Simulation summary

Within r2SCAN + SOC, GaF3 [Pnma, No. 62] is found to have a valence-band spin splitting of 0.00 meV, a coefficient α of the SOC-induced valence-band spin splitting of 0.00 eV Å, a CB spin splitting of 0.00 meV and a linear spin-splitting coefficient of the conduction band of 0.00 eV Å. Free carriers (electrons) in Sr2CaAs2 [Ibam, No. 72] was studied in r2SCAN + SOC, where its thermoelectric power at 600 K and a carrier density of 1e+18 cm⁻³ equals -568 μV/K, its thermoelectric power at 600 K and a carrier density of 1e+19 cm⁻³ equals -377 μV/K, its thermoelectric power at 600 K and a carrier density of 1e+20 cm⁻³ equals -221 μV/K and its thermoelectric power at 600 K and a carrier density of 1e+21 cm⁻³ equals -110 μV/K. Si3As4 [P-43m, No. 215] was studied in HSE06 + SOC, where its intrinsic thermopower at 600 K equals -46 μV/K and its intrinsic thermopower at 900 K equals -21 μV/K. Within r2SCAN + SOC, Cu2ZnGeSe2S2 [Pmn21, No. 31] (remark: The undoped crystal's own electrons and holes change the coefficient by 10 μV/K or more up to 10¹⁸ per cm³ at 600 K and up to 10¹⁹ at 900 K, and the second set's often at heavier doping and lower temperature too. Those values, of which some even have their sign reversed, hang on the gap, and on giving electrons and holes the same relaxation time. r2SCAN usually makes a gap too narrow. HSE06 gives these bands a gap of 1.45 eV) is found to have a thermoelectric power of the undoped crystal parallel to the a axis at 600 K of -248 μV/K, a thermoelectric power of the undoped crystal parallel to the a axis at 900 K of -210 μV/K, a b-axis Seebeck coefficient α_b (undoped, T = 600 K) of -442 μV/K, a b-axis Seebeck coefficient α_b (undoped, T = 900 K) of -280 μV/K, an intrinsic Seebeck coefficient along the c axis at 600 K of -462 μV/K and an intrinsic Seebeck coefficient along the c axis at 900 K of -294 μV/K.